formula; space group; theory; volume of the conventional unit cell (Z = 1) [Å³]
tetragonal Pb1 S4 Sr3; P4/mmm, #123; SevenNet-0 (machine-learned potential); 221.4